Formula & Symmetry & Case & experimental value & Method & Calculated band gap [eV] \\
\hline
NaInSe2 & R-3m & at 1 GPa & - & PBEsol & 1.00 \\
D022 Ni$_{3}$Nb & - & - & - & revTPSS & 0.00 \\
ReAgRa$_{2}$O$_{6}$ & No. 225 & - & - & DD-r2SCANH with spin-orbit coupling & 2.83 \\
anatase titanium dioxide & - & +2% biaxial strain in the (001) plane, other dimensions held & unstrained TiO2 (anatase, I41/amd): band gap = 3.26 eV & PBE & 2.02 \\
CaMg2As2 & P-3m1 & at 4 GPa & - & GW (G0W0 from PBE) & 1.90 \\
Rb2Li5B7O14 & Ama2 & - & - & r2SCAN & 4.99 \\
BiMgNa & No. 189 & - & - & r2SCAN & 0.00 \\
wulfenite (PbMoO4) & I41/a & - & - & r2SCAN & 2.85 \\
rhombohedral BTO & - & -1.5% uniaxial strain along [0001] & unstrained BaTiO3 (perovskite, P4mm): band gap = 3.3 eV (approximate) & PBEsol & 2.13 \\
K4Ta3O8(OH)2 & Amm2 & - & - & r2SCAN & 0.00 \\
CsGeClF$_{2}$ & No. 11 & - & - & r2SCAN+rVV10 & 3.86 \\
Heusler InNi$_{2}$Mg & No. 225 & - & - & PBEsol & 0.00 \\
TiWGe & R3m & - & - & r2SCAN & 0.00 \\
orthorhombic SnTi$_{3}$ & - & no spin & - & PBE & 0.00 \\
RuBa$_{2}$H$_{6}$ & No. 225 & - & - & r2SCAN & 2.15 \\
Ta$_{4}$Pb$_{5}$O$_{15}$ & No. 5 & - & - & HSE06 & 4.12 \\